Simulation summary

Cl2 F2 Ga1 Na1 [Cmcm] by DFT-r2SCAN -> main component Vzz of the EFG tensor at Na -1.19 ×10²¹ V/m², η of the EFG at Na 0.43, Na quadrupolar coupling constant CQ (absolute value) 2.98 MHz, highest-frequency Na NQR line 1.54 MHz, main component Vzz of the EFG tensor at Ga -2.81 ×10²¹ V/m², η of the EFG at Ga 0.79
In1 Pd4 Sn3 Y2 [P4̄m2] by DFT-r2SCAN -> main component Vzz of the EFG tensor at Y 2.69 ×10²¹ V/m², η of the EFG at Y 0.41, main component Vzz of the EFG tensor at In -6.60 ×10²¹ V/m², η of the EFG at In 0.00, In quadrupolar coupling constant CQ (absolute value) 123 MHz, highest-frequency In NQR line 20.5 MHz
Fe4 Hf3 V1 [P4/mmm] by DFT-r2SCAN -> main component Vzz of the EFG tensor at V -0.46 ×10²¹ V/m², η of the EFG at V 0.00, V quadrupolar coupling constant CQ (absolute value) 0.577 MHz, highest-frequency V NQR line 0.124 MHz
Cu2 Sn1 Te2 [C2/c] by r²SCAN+rVV10 -> main component Vzz of the EFG tensor at Cu 5.91 ×10²¹ V/m², η of the EFG at Cu 0.45, Cu quadrupolar coupling constant CQ (absolute value) 31.4 MHz, highest-frequency Cu NQR line 16.2 MHz, main component Vzz of the EFG tensor at Sn -6.61 ×10²¹ V/m², η of the EFG at Sn 0.44